orthorhombic Mn6Ga5Al (#65) was studied in PBEsol, where its unit cell volume (Z = 2) equals 305.9 Å³ and its volume per atom equals 12.75 Å³. Within r2SCAN, orthorhombic Ba2MgBi2 (#36) is found to have a cell volume of 809.6 Å³ and a number of atoms in the cell of 20. Within r2SCAN, monoclinic Na2BiSbO4 (#5) is found to have a conventional cell volume of 247.2 Å³ and a number of atoms in the cell of 16. Within LDA, BaHfS3 (P3m1) is found to have a unit-cell volume (Z = 1) of 118.2 Å³. MgPdZnGa2 (P21/m) was studied in r2SCAN, where its unit cell volume (10 atoms) equals 168.2 Å³. Within r2SCAN, Be35AuO36 (P3m1) is found to have a cell volume V (72 atoms) of 510.5 Å³. Within r2SCAN, HB3O5 (P21) is found to have a cell volume (Z = 2) of 127.6 Å³. monoclinic Sc4Se3STe2 (#5) was studied in LDA, where its unit cell volume (20 atoms) equals 492.9 Å³. Within PBEsol, tetragonal Hf2CN (#123) is found to have a conventional cell volume (Z = 1) of 47.21 Å³ and a volume per atom of 11.80 Å³. Within r2SCAN+rVV10, tetragonal Li2Mg2Mn3As4 (#121) is found to have a unit-cell volume (22 atoms) of 439.3 Å³ and a volume per atom of 19.97 Å³. Within HSE06, monoclinic InAl3GaP3As2 (#8) is found to have a volume of the unit cell of 447.0 Å³ and a number of formula units Z of 2. 15R-ZnS was studied in PET-MAD-S 1.6 (machine-learned potential), where its unit cell volume (hexagonal axes, 30 atoms) equals 587.9 Å³. NbO(AsO4) (P4/n) was studied in HSE06, where its cell volume V (14 atoms) equals 180.7 Å³. NiMn(OH)2Cl2 (P3m1) was studied in r2SCAN+U+rVV10, where its cell volume V equals 102.2 Å³, its number of formula units Z equals 1 and its volume per atom equals 12.77 Å³. Within r2SCAN, monoclinic CaHf4Ge4 (#14) is found to have a unit cell volume of 709.9 Å³ and a number of atoms in the cell of 36. hexagonal Al2InP3 (#182) was studied in LDA, where its cell volume V (Z = 2) equals 208.1 Å³. monoclinic PdNi3Sn4 (#6) was studied in LDA, where its unit-cell volume (8 atoms) equals 132.0 Å³. Within r2SCAN, trigonal In2Ga2As3Sb (#156) is found to have a volume of the unit cell of 217.6 Å³, a number of formula units Z of 1 and a volume per atom of 27.20 Å³. Within PBE, tetragonal Pr2Cr3CoGe4 (#115) is found to have a unit cell volume of 182.7 Å³ and a number of atoms in the cell of 10. Within SCC-DFTB (tight binding), hexagonal diamond Si is found to have a unit-cell volume of 81.47 Å³ and a number of atoms in the cell of 4. Within rev-vdW-DF2, trigonal LiRhS2 (#164) is found to have a volume of the unit cell of 62.31 Å³ and a number of atoms in the cell of 4. Within PBE, hexagonal FePt (#187) is found to have a cell volume V of 28.23 Å³ and a number of formula units Z of 1. Within r2SCAN, cubic NaK2P (#225) is found to have a unit cell volume (16 atoms) of 471.3 Å³ and a volume per atom of 29.46 Å³. Within r2SCAN, rhombohedral Ca2MgZn16 (#160) is found to have a unit cell volume (hexagonal axes, 57 atoms) of 917.7 Å³. Within HSEsol, cubic KTaO3 is found to have a unit cell volume (Z = 1) of 62.15 Å³. Within PET-OMat-S (machine-learned potential), GaAlAs2 (Pmm2) is found to have a unit cell volume of 284.1 Å³ and a number of formula units Z of 3. monoclinic MgIn2Cl4 (#12) was studied in PBEsol, where its volume of the unit cell (Z = 2) equals 363.2 Å³. Fe2CoNiAs8 (P-1) was studied in r2SCAN, where its conventional cell volume equals 187.1 Å³, its number of atoms in the cell equals 12 and its volume per atom equals 15.59 Å³. rock-salt NbC (Fm-3m) was studied in MACE-MPA-0 (machine-learned potential), where its unit cell volume equals 91.26 Å³, its number of atoms in the cell equals 8 and its volume per atom equals 11.41 Å³. Within r2SCAN, CaGa2Te4 (Cccm) is found to have a volume of the unit cell of 894.2 Å³, a number of formula units Z of 4 and a volume per atom of 31.94 Å³. cubic Zr4Ni5Pt3Sn4 (#215) was studied in vdW-DF2, where its volume of the unit cell equals 293.5 Å³ and its number of formula units Z equals 1. monoclinic Co2Cu3NiAl6 (#6) was studied in r2SCAN, where its unit cell volume equals 145.2 Å³ and its number of formula units Z equals 1.